Simulation summary

1. NbTaTi6Si8 in Cmmm: PET-OMAD-S (machine-learned potential) cell volume V 465.7 Å³, number of atoms in the cell 32
2. Zn2Cs2SbP in Pmmn: DFT (PBEsol) unit cell volume 375.3 Å³, number of formula units Z 2, volume per atom 31.28 Å³
3. Pb2Hg2SeTe3 in R-3m: r2SCAN+rVV10 volume of the conventional unit cell (hexagonal axes) 707.0 Å³, number of formula units Z 3
4. Al2ClF5 in I4/mmm: DFT (PBEsol) conventional cell volume (16 atoms) 214.9 Å³, volume per atom 13.43 Å³
5. CoSc6O12 in R-3: DFT (PBEsol) volume of the conventional unit cell (hexagonal axes) 611.4 Å³, number of atoms in the cell 57
6. OsCs2OCl5 in I4mm: r2SCAN+rVV10 unit cell volume (18 atoms) 504.0 Å³
7. CaAl7 in Fm-3m: DFT (r2SCAN) conventional cell volume (Z = 4) 572.2 Å³
8. GaCe in R-3m: DFT (PBEsol) unit-cell volume (hexagonal axes, 6 atoms) 125.7 Å³